First-principles data

According to DFT (PBEsol), NaLi<sub>2</sub>YP<sub>2</sub> (space group P-3m1, no. 164) has a volume of the conventional unit cell of 103.3 Å³, a number of formula units Z of 1 and a volume per atom of 17.21 Å³.
According to hybrid DFT (HSE06), Ga2Al4P3Sb3 (space group Pmm2) has a volume of the unit cell (12 atoms) of 293.7 Å³.
At the DFT (r2SCAN) level, KFeP (space group P6<sub>3</sub>/mmc, no. 194) shows a cell volume (Z = 2) of 146.1 Å³.
According to SCAN, PbZn<sub>3</sub>Te<sub>4</sub> (space group P-43m, no. 215) has a conventional cell volume of 259.3 Å³ and a number of atoms in the cell of 8.
According to DFT (PBEsol), AgAl<sub>2</sub>Se<sub>3</sub>I (space group Cm, no. 8) has a unit cell volume of 372.7 Å³ and a number of atoms in the cell of 14.
According to DFT (r2SCAN), Sr3AuH5 (space group Cmcm) has a conventional cell volume of 615.2 Å³ and a number of atoms in the cell of 36.
According to r²SCAN+U, MgFeO(PO<sub>4</sub>) (space group Cc, no. 9) has a cell volume V of 353.0 Å³ and a number of formula units Z of 4.
According to DFT (r2SCAN), La<sub>2</sub>Pt<sub>5</sub>B<sub>2</sub> (space group P4/mmm, no. 123) has a volume of the unit cell of 155.1 Å³, a number of atoms in the cell of 9 and a volume per atom of 17.23 Å³.
According to r²SCAN+rVV10, BiCuVO<sub>4</sub>(O<sub>2</sub>) (space group P2<sub>1</sub>/c, no. 14) has a conventional cell volume of 461.9 Å³ and a number of formula units Z of 4.
At the DFT (r2SCAN) level, Ti<sub>5</sub>VC<sub>3</sub> (space group P31m, no. 157) shows a unit cell volume (9 atoms) of 115.0 Å³.
At the DFT (LDA) level, pyrite iridium(IV) sulfide shows a unit cell volume (12 atoms) of 180.6 Å³.
At the HSEsol level, GaHTe<sub>2</sub> (space group Cc, no. 9) shows a conventional cell volume (16 atoms) of 423.4 Å³.
At the r²SCAN+rVV10 level, C<sub>4</sub>H<sub>14</sub>F<sub>4</sub>N<sub>2</sub>Si (space group P2<sub>1</sub>/c, no. 14) shows a unit cell volume of 392.0 Å³, a number of formula units Z of 2 and a volume per atom of 7.840 Å³.
According to DFT (r2SCAN), Lu<sub>12</sub>Ni<sub>5</sub>Pd<sub>2</sub> (space group Imm2, no. 44) has a unit cell volume (38 atoms) of 822.7 Å³.
At the DFT (PBEsol) level, AuGaSe<sub>2</sub> (space group I-42d, no. 122) shows a unit-cell volume (16 atoms) of 386.5 Å³.
At the HSE06+D3 level, InTeI (space group Cmc2<sub>1</sub>, no. 36) shows a conventional cell volume (12 atoms) of 432.7 Å³.
At the DFT (PBEsol) level, La2Zn (space group I4/mmm) shows a unit cell volume of 166.8 Å³ and a number of atoms in the cell of 6.
At the PBE+U level, PbVO3Cl (space group Pnma) shows a unit cell volume of 419.0 Å³ and a number of formula units Z of 4.
At the r²SCAN+rVV10 level, ZnMnTe<sub>2</sub> (space group P4/nmm, no. 129) shows a cell volume V of 224.7 Å³ and a number of atoms in the cell of 8.
According to DFT (PBEsol), La<sub>4</sub>Ir (space group Pbcm, no. 57) has a unit cell volume of 620.0 Å³ and a number of formula units Z of 4.
At the PBEsol+U level, LiCuGa<sub>2</sub>O<sub>4</sub> (space group P-6m2, no. 187) shows a volume of the unit cell (Z = 1) of 86.92 Å³.
At the DFT (PBEsol) level, HfWO5 (space group Pmn21) shows a volume of the conventional unit cell of 197.7 Å³ and a number of atoms in the cell of 14.
At the SCAN level, aluminium antimonide shows a unit cell volume (8 atoms) of 235.2 Å³.
At the PET-OMat-S (machine-learned potential) level, Ga<sub>2</sub>SSe<sub>2</sub> (space group Imm2, no. 44) shows a unit cell volume (10 atoms) of 253.8 Å³ and a volume per atom of 25.38 Å³.